Within SCAN+rVV10, SiWO$_5$ (space group C2/c, no. 15) is found to have a unit cell volume of 344.0 Å³ and a number of formula units Z of 4.
Within DFT-PBEsol, MgGeN2 (space group P21/c) is found to have a unit cell volume of 200.0 Å³ and a number of atoms in the cell of 16.
K3NiO3 (space group C2/m) was studied in r2SCAN+rVV10, where its cell volume equals 475.2 Å³ and its number of atoms in the cell equals 28.
Ti3GaB (space group Pm-3m) was studied in DFT (LDA), where its unit cell volume (5 atoms) equals 72.26 Å³.
Within SevenNet-l3i5 (machine-learned potential), Lu$_2$ScSn$_3$O$_6$ (lutetium scandium tin oxide) (space group C2/m, no. 12) is found to have a unit cell volume (24 atoms) of 384.4 Å³.
Within LAK, CrTiCN (space group Cm) is found to have a volume of the conventional unit cell (Z = 2) of 77.71 Å³.
intermetallic CaNb$_2$In$_4$ (space group I4/mmm, no. 139) was studied in rev-vdW-DF2, where its unit cell volume equals 315.7 Å³, its number of atoms in the cell equals 14 and its volume per atom equals 22.55 Å³.
RbOsF$_6$ (rubidium osmium fluoride) (space group R$\bar{3}$m, no. 166) was studied in vdW-DF-C09, where its unit cell volume (hexagonal axes, 24 atoms) equals 376.2 Å³ and its volume per atom equals 15.68 Å³.
cubic perovskite TlNiF3 (space group Pm-3m) was studied in DFT-HSE06, where its cell volume V equals 69.80 Å³ and its number of atoms in the cell equals 5.
ordered Ga$_{0.75}$Al$_{0.25}$As (space group Amm2, no. 38) was studied in HISS, where its unit cell volume (16 atoms) equals 359.9 Å³.
ordered Ge$_{3.5}$Si$_{1.5}$C$_2$ (space group R3m, no. 160) was studied in PET-MAD-S 1.6 (machine-learned potential), where its unit-cell volume (hexagonal axes, 42 atoms) equals 659.4 Å³ and its volume per atom equals 15.70 Å³.
Within SevenNet-0 (machine-learned potential), Zn$_4$Li$_4$AsP$_3$ (space group P$\bar{4}$3m, no. 215) is found to have a unit cell volume of 195.7 Å³ and a number of formula units Z of 1.
Within PET-OMat-S (machine-learned potential), ordered CdSe$_{0.5}$Te$_{0.5}$ (space group P3m1, no. 156) is found to have a cell volume V (4 atoms) of 132.3 Å³.
LiScVO$_4$ (lithium scandium vanadium oxide) (space group Imma, no. 74) was studied in PBE+U, where its cell volume equals 319.8 Å³ and its number of atoms in the cell equals 28.
Within r2SCAN+rVV10, CaMnIrGe2 (space group I-4m2) is found to have a volume of the conventional unit cell (Z = 2) of 175.5 Å³.
YTiTaO6 (space group P42nm) was studied in DFT-PBEsol, where its unit cell volume (Z = 2) equals 217.5 Å³.
intermetallic LaZn$_3$Al (space group I4mm, no. 107) was studied in GAM, where its volume of the conventional unit cell equals 202.5 Å³ and its number of atoms in the cell equals 10.
ordered Mg$_{0.5}$Cd$_{0.5}$S (space group P3m1, no. 156) was studied in MACE-MPA-0 (machine-learned potential), where its cell volume V (4 atoms) equals 98.77 Å³ and its volume per atom equals 24.69 Å³.
intermetallic Ni$_2$Cu$_2$Al$_3$ (space group I4mm, no. 107) was studied in DFT-PBEsol, where its unit cell volume (14 atoms) equals 168.4 Å³.
intermetallic BaSrMgIn (space group F$\bar{4}$3m, no. 216) was studied in DFT-PBEsol, where its unit-cell volume (Z = 4) equals 562.9 Å³.
Within DFT-r2SCAN, intermetallic Cs$_2$Pt$_3$CdTl$_4$ (space group P6/mmm, no. 191) is found to have a cell volume V of 394.4 Å³ and a number of formula units Z of 1.
Within DFT-r2SCAN, ZrGeP (space group P4/nmm, no. 129) is found to have a cell volume (6 atoms) of 107.8 Å³.
Within r2SCAN+rVV10, ilmenite-type zinc metatitanate is found to have a volume of the conventional unit cell (hexagonal axes) of 306.6 Å³ and a number of atoms in the cell of 30.
Within GFN1-xTB (tight binding), BP (space group P42/mnm) is found to have a cell volume V (8 atoms) of 101.9 Å³ and a volume per atom of 12.73 Å³.
InSb3Te6 (space group P21/m) was studied in r2SCAN+rVV10, where its volume of the conventional unit cell (Z = 2) equals 682.6 Å³.
intermetallic NbMo (space group Pm$\bar{3}$m, no. 221) was studied in AM05, where its unit cell volume equals 32.46 Å³ and its number of atoms in the cell equals 2.
Within DFT-r2SCAN, Zn$_2$BaGe$_2$O$_7$ (space group Cmcm, no. 63) is found to have a unit-cell volume of 726.2 Å³ and a number of atoms in the cell of 48.
Within r2SCAN+U, CaBiNiO(PO4)2 (space group Pnma) is found to have a unit cell volume of 719.6 Å³, a number of formula units Z of 4 and a volume per atom of 12.85 Å³.
Within r2SCAN+U, Sr$_3$PbV$_{12}$O$_{32}$ (strontium lead vanadium oxide) (space group C2/m, no. 12) is found to have a unit cell volume of 1357 Å³, a number of atoms in the cell of 96 and a volume per atom of 14.14 Å³.
TaFeGe (space group F-43m) was studied in DFT-r2SCAN, where its volume of the conventional unit cell (12 atoms) equals 189.1 Å³.
SnSbBS$_4$ (space group P2$_1$, no. 4) was studied in r2SCAN+rVV10, where its unit cell volume equals 327.5 Å³ and its number of atoms in the cell equals 14.
H$_2$InIBr$_4$ (space group P1, no. 1) was studied in r2SCAN+D4, where its unit cell volume (Z = 1) equals 248.6 Å³.